First-principles data

Calculations on NbGaF6 in #149 with DFT-r2SCAN yield an elastic constant (C11) of 12.0 GPa, an elastic constant (C12) of 7.7 GPa, an elastic constant (C13) of 13.1 GPa, an elastic constant (C33) of 31.3 GPa, an elastic constant (C44) of 7.9 GPa and an elastic constant (C15) of 3.1 GPa.

Calculations on the (10-10) surface of Zn2Ba2O2TeSe in #156 (outermost layer half a plane of Zn2O2, subsurface BaSe, from the bulk band edges) with DFT-HSE06 yield a surface ionization energy of 4.47 eV.

With DFT-r2SCAN, we obtain for TiNi5Pt6 in Cmmm a states at Fermi level with spin-orbit coupling of 0.82 per eV per atom and a cohesive energy with spin-orbit coupling of 5.22 eV/atom.

Calculations on substitutional Al on the Si site in Si2CN4 in #41 with DFT-HSE06 (remark: further charges may be stable) yield a transition level above valence band (+1/0) of 0.07 eV, a transition level below conduction band (+1/0) of 5.72 eV, a transition level above valence band (0/-1) of 0.63 eV and a transition level below conduction band (0/-1) of 5.16 eV.

Calculations on InAuCo in #156 with HSEsol yield a computed band gap of 0.00 eV.

Calculations on Pt2V3Ta3 in #155 with DFT-r2SCAN yield a states at the Fermi level per eV per atom of its element (Ta 5d) of 0.44, a states at the Fermi level per eV per atom of its element (V 3d) of 1.25 and a states at the Fermi level per eV per atom of its element (Pt 5d) of 0.28.

With DFT-HSE06, we obtain for SnLiI3 in #36 a volume of 42.0 Å³/atom.

Calculations on Sn5Cr3Y2 in #63 with DFT-r2SCAN (remark: the magnetic order is undecided) yield a largest atomic moment of 3.11 μB, a magnetisation of 0.00 T and a size of the spin polarisation at Fermi level of 0.00 %.

With DFT-r2SCAN, we obtain for Sn2IrLa2 in #12 an electrons per atom (filled shells, Sn 5s) of 1.4, a band centre from the Fermi level (filled shells, Sn 5s) of -7.46 eV, an electrons per atom (filled shells, Sn 5p) of 2.8 and a band centre from the Fermi level (filled shells, Sn 5p) of -2.23 eV.

With GAM, we obtain for Co6Ag2FeNi in Amm2 a density of states within about 0.2 eV of the Fermi level of 0.896 states/eV per atom, a spin polarisation near the Fermi level of -68.90 % and a largest spin moment on one atom of 2.903 μB.

With DFT-r2SCAN, we obtain for InWRh2 in #123 (remark: metallic, and in good metals electrons carry most of the heat) a bulk over shear modulus of 2.08, a longitudinal sound speed of 5.19 km/s, a transverse sound speed of 2.81 km/s, a mean sound speed of 3.14 km/s, a Debye temperature of 374 K and a minimum lattice thermal conductivity of 0.97 W/(m K).

With DFT-r2SCAN, we obtain for TiIn2O5 in #63 an energy above hull of 66 meV/atom, a cohesive energy of 5.30 eV/atom and a density of 5.56 g/cm³. Experiment gives TiIn2O5 (Pnma) a density of 6280 kg/m³.

Calculations on Hf2CoPdCu2Al2 in P-4m2 with r2SCAN with spin–orbit coupling yield an orbital moments (spins along a, Co) of 0.072 μB and an orbital moments (spins along c, Co) of 0.070 μB.

Calculations on electrons in Ba2MgAsP in Cmc21 with HSE06 with spin–orbit coupling yield a highest power factor over relaxation time (with a coefficient of at least 100 microvolt per K, 300 K) of 3.5 ×10¹⁰ W/(m K² s), a highest power factor over relaxation time (with a coefficient of at least 100 microvolt per K, 600 K) of 12 ×10¹⁰ W/(m K² s) and a highest power factor over relaxation time (with a coefficient of at least 100 microvolt per K, 900 K) of 31 ×10¹⁰ W/(m K² s).

Calculations on substitutional Ti on the Ta site in β-TaLi3O4 in #15 (Δμ at the growth limit of lowest defect ΔHf) with r2SCAN with HSE06 band edges (remark: further charges may be stable) yield a formation energy with Fermi level at valence band top (charge +1) of 0.42 eV, a formation energy with Fermi level at valence band top (charge 0) of 1.28 eV, a formation energy with Fermi level at valence band top (charge -1) of 2.70 eV and a formation energy with Fermi level at valence band top (charge -2) of 8.43 eV.

With r2SCAN+SOC, we obtain for ZrHf3C2N2 in #123 a density of states within about 0.2 eV of the Fermi level of 0.208 states/eV per atom.

With DFT-r2SCAN, we obtain for IrTe2 in C2/m a superconducting temperature at other mu star (0.10) of 0.00 K and a superconducting temperature at other mu star (0.16) of 0.00 K.

Calculations on Ir3RhSr2Sb4 in #115 with DFT-r2SCAN yield a mean Bader basin volume (Sr) of 18.4 Å³, a mean Bader basin volume (Rh) of 21.4 Å³, a mean Bader basin volume (Ir) of 25.3 Å³ and a mean Bader basin volume (Sb) of 21.9 Å³.

With r2SCAN with HSE06 band edges, we obtain for the Al3Zn/a-ZrO2 interface (remark: a learned potential made the glass; doubtful) a hole barrier of 4.222 eV.

With r2SCAN+U, we obtain for FePO4-II an elastic constant (C11) of 308 GPa, an elastic constant (C12) of 88.2 GPa, an elastic constant (C13) of 76.3 GPa, an elastic constant (C22) of 175 GPa, an elastic constant (C23) of 46.8 GPa and an elastic constant (C33) of 158 GPa.

With DFT-r2SCAN, we obtain for Y2NiZn in P21/m (remark: metallic, and in good metals electrons carry most of the heat) an electronic thermal conductivity by Wiedemann Franz at 300 K of 11 W/(m K), a bulk over shear modulus of 3.66, a longitudinal sound speed of 3.96 km/s, a transverse sound speed of 1.77 km/s, a mean sound speed of 2.00 km/s, a Debye temperature of 214 K and a minimum lattice thermal conductivity of 0.54 W/(m K).

Calculations on Sm2DyErN4 in P2/m with DFT-r2SCAN yield a distance to the next valence band of 0.00 eV.

With DFT-r2SCAN, we obtain for the (30-31) surface of Au3La in #194 a work function of 3.89 eV.

With DFT-r2SCAN, we obtain for Al8SbAs7 in #216 a largest Pockels coefficient of 1.16 pm/V, a largest n3r of 29.0 pm/V, a largest n3r over the permittivity along the field of 2.76 pm/V and a refractive index of 2.921.

With r2SCAN+rVV10, we obtain for LaTl2CsBr6 in #146 a volume of 41.1 Å³/atom.

With PET-OMat-S (machine-learned potential), we obtain for NiAuCu2In8 in I4/mmm a volume of 22.0 Å³/atom.

With DFT-r2SCAN, we obtain for Bi2Au5F21 in P-1 an electron effective mass of 2.60 m_e.

Calculations on Ru2Mo3V4 in #164 with PET-OMAD-S (machine-learned potential) yield a formation energy of -0.21 eV/atom.

With AFQMC on cohesion (against r2SCAN), we obtain for ZrAl2O5 in #2 a correction by AFQMC to the cohesive energy of 0.03 eV per atom.

Calculations on GaKP2O7 in #14 with DFT-r2SCAN yield a nearest neighbours (P–O) of 1.49 Å, a nearest neighbours (Ga–O) of 1.92 Å and a nearest neighbours (K–O) of 2.73 Å.

With r2SCAN with HSE06 band edges, we obtain for a Ca-on-Co antisite in CaFe2O4-type Co2CaO4 (4c site (0.06, 0.25, 0.39), most favorable growth conditions for this defect) (remark: further charges may be stable) a formation energy with Fermi level in mid gap of 2.27 eV.

With DFT-r2SCAN, we obtain for ZnCu3Y2Ge4 in #115 a reflectance (450 nm) of 53 %, a reflectance (550 nm) of 53 %, a reflectance (633 nm) of 54 % and a reflectance (650 nm) of 53 %.